First-principles data

[r2SCAN with HSE06 band edges] orthorhombic Na2CuH3 (Cmce), point defect Na_Cu, chemical potential limit: equilibrium with host decomposition phases: formation energy with Fermi level at valence band top (charge +2) = -0.03 eV, formation energy with Fermi level at valence band top (charge 0) = 0.93 eV, formation energy with Fermi level at valence band top (charge -1) = 4.50 eV, formation energy with Fermi level at valence band top (charge -2) = 8.30 eV
[SOGGA] LiLu2RuO6 (P21/c) (remark: doubtful: it includes the strain energy of another functional's geometry): energy of formation = -2.45 eV per atom
[r²SCAN] tetragonal Ba2Al7Si (P-4m2) (remark: metallic, and in good metals electrons carry most of the heat): electronic thermal conductivity by Wiedemann Franz at 300 K = 24 W/(m K), bulk over shear modulus = 1.47, longitudinal sound speed = 5.48 km/s, transverse sound speed = 3.27 km/s, mean sound speed = 3.62 km/s, Debye temperature = 377 K, minimum lattice thermal conductivity = 0.82 W/(m K)
[EAM (force field)] Ti5MoCo4 (P4/mmm), -1.5% biaxial strain in the (110) plane: lowest optical phonon at the zone centre (negative if imaginary) = 73.27 cm⁻¹
[r2SCAN and r2SCAN+rVV10] orthorhombic TlTeF5 (Pnma): static permittivity = 9.9
[r2SCAN+SOC] Li2Ga2GeS6 (Fdd2), holes: highest power factor over relaxation time (with a coefficient of at least 100 microvolt per K, 300 K) = 5.7 ×10¹⁰ W/(m K² s)
[r²SCAN] trigonal HfTi3Si2C6 (P3m1), -0.75% (0001) biaxial strain: volume = 12.5 Å³ per atom
[r²SCAN] orthorhombic CaPdAl2 (Cmcm): elastic constant (C11) = 148 GPa, elastic constant (C12) = 39.0 GPa, elastic constant (C13) = 63.7 GPa, elastic constant (C22) = 69.4 GPa, elastic constant (C23) = 26.4 GPa, elastic constant (C33) = 117 GPa